Calculated properties

HSE06 run on orthorhombic copper aluminum oxide CuAlO2 (space group Pna21, #33) finished: calculated bandgap energy = 1.92 eV